| formula | space group | functional | CIE L* | a* value | b* | C* (CIELAB color) |
|---|---|---|---|---|---|---|
| SrLa₂Ag₂ intermetallic | Cmcm, no. 63 | DFT-r2SCAN | 79 | 3 | 9 | 10 |